DFT results

PBEsol+DMFT gives trigonal titanium tungsten nitride TiWN [No. 157] an electronic heat capacity coefficient γ of 3.408 mJ/(mol K²). PBEsol+DMFT gives Hf2Fe2RhPdAl2 [P-4m2] an electronic heat capacity coefficient γ of 14.480 mJ/(mol K²). PBEsol+DMFT gives cubic Co-Ga-Sn compound CoGaSn [No. 216] an electronic heat capacity coefficient γ of 6.015 mJ/(mol K²). PBEsol+DMFT predicts that tetragonal Ti-Ga-Al compound TiGaAl [No. 141] has an electronic heat capacity coefficient γ of 2.670 mJ/(mol K²). PBEsol+DMFT predicts that trigonal MoSe3Te3W2 [No. 156] (at 4 GPa) has an electronic heat capacity coefficient γ of 5.922 mJ/(mol K²). PBEsol+DMFT gives orthorhombic dicobalt nitride (Co2N) [No. 58] an electronic heat capacity coefficient γ of 14.745 mJ/(mol K²). PBEsol+DMFT predicts that tetragonal Al2Co2RhRuTi2 [No. 115] has an electronic heat capacity coefficient γ of 12.008 mJ/(mol K²). PBEsol+DMFT gives orthorhombic vanadium tungsten oxide VWO5 [No. 38] an electronic heat capacity coefficient γ of 48.433 mJ/(mol K²). PBEsol+DMFT gives tetragonal molybdenum iron silicide MoFe2Si [No. 139] an electronic heat capacity coefficient γ of 57.68 mJ/(mol K²). PBEsol+DMFT predicts that Ti3InN [Pm-3m] (+2% biaxial strain in the (001) plane) has an electronic heat capacity coefficient γ of 13.355 mJ/(mol K²). PBEsol+DMFT predicts that trigonal MoO6RbSe [No. 149] (+3% uniaxial strain along [11-20]) has an electronic heat capacity coefficient γ of 5.472 mJ/(mol K²). PBEsol+DMFT gives MoPt2 [Immm] an electronic heat capacity coefficient γ of 4.737 mJ/(mol K²). PBEsol+DMFT predicts that a (001) slab of monoclinic Pt-Ni compound Pt5Ni4 [No. 12] (7.6 Å film) has an electronic heat capacity coefficient γ of 65.142 mJ/(mol K²). PBEsol+DMFT gives orthorhombic titanium platinum boride Ti3PtB4 [No. 47] an electronic heat capacity coefficient γ of 5.768 mJ/(mol K²). PBEsol+DMFT gives orthorhombic Cu2NiP4PtSr4 [No. 44] an electronic heat capacity coefficient γ of 6.84 mJ/(mol K²). PBEsol+DMFT gives Zr2Cr3Ir [R-3m] (on the lattice of Zr2V3Ir) an electronic heat capacity coefficient γ of 28.866 mJ/(mol K²). PBEsol+DMFT gives TiVN [P3m1] an electronic heat capacity coefficient γ of 2.793 mJ/(mol K²). PBEsol+DMFT predicts that orthorhombic Ir-Co-Ni compound IrCo3Ni2 [No. 38] has an electronic heat capacity coefficient γ of 113.88 mJ/(mol K²). PBEsol+DMFT predicts that rhombohedral hafnium tantalum vanadium nitride Hf2TaV3N6 [No. 155] (on the lattice of Hf2TaNb3N6) has an electronic heat capacity coefficient γ of 15.44 mJ/(mol K²). PBEsol+DMFT predicts that Re2Pd5Cu [I4/mmm] has an electronic heat capacity coefficient γ of 31.816 mJ/(mol K²). PBEsol+DMFT predicts that cubic barium ruthenium zinc oxide Ba2RuZnO6 [No. 225] (remark: not the ground state) has an electronic heat capacity coefficient γ of 48.29 mJ/(mol K²). PBEsol+DMFT gives monoclinic Co-Ag-Cu compound Co3Ag2Cu2 [No. 8] (at 15 GPa) an electronic heat capacity coefficient γ of 86.52 mJ/(mol K²). PBEsol+DMFT gives monoclinic Co-Cu compound CoCu3 [No. 12] an electronic heat capacity coefficient γ of 32.288 mJ/(mol K²). PBEsol+DMFT gives tetragonal Hf-V-In compound Hf2VIn [No. 123] an electronic heat capacity coefficient γ of 17.096 mJ/(mol K²). PBEsol+DMFT gives tetragonal nickel cobalt silicide NiCoSi [No. 129] an electronic heat capacity coefficient γ of 10.521 mJ/(mol K²). PBEsol+DMFT predicts that rhombohedral vanadium sesquioxide (V2O3) (at 9 GPa) has an electronic heat capacity coefficient γ of 64.05 mJ/(mol K²). PBEsol+DMFT gives Co2Pt2NiAl [C2/m] an electronic heat capacity coefficient γ of 61.98 mJ/(mol K²). PBEsol+DMFT predicts that Ti4CO [P2/m] has an electronic heat capacity coefficient γ of 17.580 mJ/(mol K²). PBEsol+DMFT gives monoclinic Rh-Zn-Ga compound RhZn2Ga [No. 11] an electronic heat capacity coefficient γ of 3.476 mJ/(mol K²). PBEsol+DMFT predicts that orthorhombic W-Al-Rh compound W2AlRh [No. 25] has an electronic heat capacity coefficient γ of 5.364 mJ/(mol K²). PBEsol+DMFT predicts that Nb4Rh [I4/m] has an electronic heat capacity coefficient γ of 8.825 mJ/(mol K²). PBEsol+DMFT predicts that tetragonal Lu-Pd-Ag compound Lu2PdAg [No. 123] has an electronic heat capacity coefficient γ of 5.484 mJ/(mol K²).